DFT results

trigonal Nb2Co (P-3m1, no. 164) by PBEsol+DMFT -> linear specific heat coefficient γ 23.424 mJ/(mol K²)
tetragonal MnIr8 (I4/mmm, no. 139) by PBEsol+DMFT -> linear specific heat coefficient γ 33.597 mJ/(mol K²)
trigonal VTi2SiC4 (P3m1, no. 156) by PBEsol+DMFT -> linear specific heat coefficient γ 8.056 mJ/(mol K²)
monoclinic Nb2Fe7 (C2/m, no. 12), at the lattice parameters of Hf2Fe7 by PBEsol+DMFT -> linear specific heat coefficient γ 134.46 mJ/(mol K²)